Simulation summary

P-3m1 Ag2BaS2(0001) on R-3m TlSbTe2(0001); r²SCAN+rVV10; work of separation 0.68 J/m²; shortest distance across 2.80 Å; interface dipole 0.58 eV